Simulation summary

compound & space group & method & result \\
\hline
AuSbO2 & Cc & r2SCAN+rVV10 & unit cell volume 2251 Å³; number of atoms in the cell 160 \\
In2Al2AsSb3 & R3m & GAM & cell volume (hexagonal axes) 786.7 Å³; number of formula units Z 3; volume per atom 32.78 Å³ \\
TlTi6S8 & P-3 & r2SCAN & volume of the conventional unit cell 267.6 Å³; number of atoms in the cell 15 \\
magnesium zirconium oxide Mg$_{2}$Zr$_{3}$O$_{8}$ & C2/m & r2SCAN & unit cell volume (Z = 2) 335.9 Å³ \\
Hf-W compound Hf$_{3}$W$_{2}$ & R$\bar{3}$m & r2SCAN+SOC & cell volume V (hexagonal axes, 15 atoms) 290.0 Å³ \\
lutetium bismuth tantalum oxide LuBi$_{3}$Ta$_{12}$O$_{36}$ & Cm & r2SCANh & volume of the unit cell (Z = 2) 1316 Å³ \\
dyscrasite (Ag$_{3}$Sb) & Pmm2 & r2SCAN & cell volume 78.84 Å³; number of formula units Z 1 \\
indium gallium aluminum phosphide In$_{3}$Ga$_{2}$AlP$_{6}$ & Pmm2 & PBEsol & unit-cell volume 272.2 Å³; number of formula units Z 1 \\
Lu-Cu-In compound Lu$_{2}$Cu$_{2}$In & P4/mbm & PET-OMat-S (machine-learned potential) & unit-cell volume (Z = 2) 199.6 Å³ \\
spinel CdAl2S4 & Fd-3m & PET-OMAD-S (machine-learned potential) & volume of the conventional unit cell (Z = 8) 1076 Å³ \\
Pb₃SSeTe & I4mm, tetragonal & PBEsol & unit cell volume 352.0 Å³; number of atoms in the cell 12 \\
GeAt$_{2}$ & P6$_{3}$mc & r2SCAN+rVV10 & cell volume V 227.8 Å³; number of formula units Z 2; volume per atom 37.96 Å³ \\
U2OsC2 & I4/mmm & r2SCAN & unit cell volume 150.3 Å³; number of atoms in the cell 10 \\
ordered Sr$_{0.25}$Ca$_{0.75}$O & C2/m & rigid-ion Morse (force field) & unit-cell volume 230.3 Å³; number of atoms in the cell 16 \\
Li-Pt-Ga compound LiPtGa$_{2}$ & Fm$\bar{3}$m & PBE & volume of the conventional unit cell (Z = 4) 235.5 Å³ \\
Ti3PtZn2 & P4mm & LDA & volume of the conventional unit cell (Z = 1) 88.71 Å³ \\
niobium iron antimonide NbFeSb & F$\bar{4}$3m & PET-OMat-S+D3(BJ) (machine-learned potential) & unit cell volume 205.1 Å³; number of formula units Z 4 \\
Gd-Zn-Ga compound Gd$_{9}$ZnGa$_{2}$ & Cmmm & HSE06 & volume of the conventional unit cell 706.8 Å³; number of formula units Z 2 \\
V-Ru compound VRu$_{3}$ & Pm$\bar{3}$m & LDA & unit cell volume 52.01 Å³; number of formula units Z 1 \\
Li4Tl2ICl5 & I-42m & LDA & volume of the conventional unit cell (24 atoms) 547.7 Å³ \\
Ta-Ru compound Ta$_{3}$Ru & P4/mmm & HSE06 & cell volume V 67.06 Å³; number of atoms in the cell 4; volume per atom 16.77 Å³ \\
Hf-Cu-Zn compound HfCu$_{4}$Zn & F$\bar{4}$3m & HISS & unit cell volume (24 atoms) 328.4 Å³ \\
PbMg$_{2}$S$_{2}$Se & Cmc2$_{1}$ & PBEsol & conventional cell volume 636.1 Å³; number of formula units Z 4; volume per atom 26.50 Å³ \\
ZrGeSi$_{2}$O$_{8}$ & P3 & MACE-MPA-0 (machine-learned potential) & cell volume V (12 atoms) 228.4 Å³ \\
SrZrPI & R3m & r2SCAN & volume of the unit cell (hexagonal axes) 331.5 Å³; number of formula units Z 3 \\
molybdenum aluminum carbide Mo$_{5}$Al$_{2}$C$_{3}$ & R$\bar{3}$m & r2SCAN & unit cell volume (hexagonal axes) 382.2 Å³; number of formula units Z 3 \\
BVC$_{2}$ & R3m & MACE-MPA-0 (machine-learned potential) & unit-cell volume (hexagonal axes) 107.2 Å³; number of formula units Z 3 \\
cesium yttrium silver bromide Cs$_{2}$YAgBr$_{6}$ & Fm$\bar{3}$m & MACE-MPA-0 (machine-learned potential) & volume of the conventional unit cell (Z = 4) 1490 Å³ \\
Ga4B2P4SbAs & C222 & r2SCAN & conventional cell volume 449.0 Å³; number of atoms in the cell 24 \\
potassium rhodium neptunium selenide KRhNpSe$_{3}$ & P2$_{1}$/m & r2SCAN+rVV10 & conventional cell volume 331.7 Å³; number of formula units Z 2; volume per atom 27.64 Å³ \\
Pd-Zr-Al compound Pd$_{2}$ZrAl & P6$_{3}$/mmc & r2SCAN & conventional cell volume 136.6 Å³; number of atoms in the cell 8; volume per atom 17.08 Å³ \\
Co-Ni-In compound CoNi$_{2}$In$_{2}$ & P3m1 & PET-OMat-S (machine-learned potential) & unit cell volume 79.92 Å³; number of formula units Z 1 \\